Computed values

Within r²SCAN+rVV10, Rb2GeBr6 (space group Fm-3m, #225) is found to have a unit cell volume of 1119 Å³, a number of atoms in the cell of 36 and a volume per atom of 31.08 Å³.

Within r²SCAN, HgBr2 (space group R-3m, #166) is found to have a unit cell volume (hexagonal axes, Z = 3) of 304.4 Å³.

KFe(CO3)(PO4) (space group P21, #4) was studied in r²SCAN+U, where its volume of the unit cell (22 atoms) equals 339.7 Å³.

Zr3Si3Sb8 (space group P-6) was studied in PET-OMAD-S (machine-learned potential), where its volume of the conventional unit cell (Z = 1) equals 326.7 Å³ and its volume per atom equals 23.34 Å³.

Within PBEsol, GdScIr4 (space group F-43m) is found to have a unit cell volume (24 atoms) of 409.8 Å³.

Ge5Sn3 (space group P3m1, #156) was studied in PBEsol, where its cell volume V (8 atoms) equals 216.8 Å³.

La4SnPTe2 (space group P2/m, #10) was studied in BEEF-vdW, where its cell volume V equals 267.7 Å³ and its number of atoms in the cell equals 8.

Cs2NiF6 (space group Fm-3m, #225) was studied in r²SCAN, where its cell volume (36 atoms) equals 704.5 Å³.

Within r²SCAN+U, Y3Fe2O3(BO3)3 (space group R3, #146) is found to have a unit cell volume (hexagonal axes, 60 atoms) of 699.0 Å³.

tetragonal SiS2 (space group I-42d, #122) was studied in PBEsol, where its volume of the unit cell (Z = 4) equals 260.0 Å³.

Ba3GeO5 (space group I4/mcm, #140) was studied in r²SCAN, where its unit-cell volume equals 623.2 Å³, its number of atoms in the cell equals 36 and its volume per atom equals 17.31 Å³.

Within PBE, SrPbTi2O6 (space group I4mm, #107) is found to have a conventional cell volume of 257.1 Å³ and a number of formula units Z of 2.